First-principles data

At the r²SCAN level, LiBeSb (F-43m) shows a largest effective mass of either carrier type along any direction of 0.31 m_e.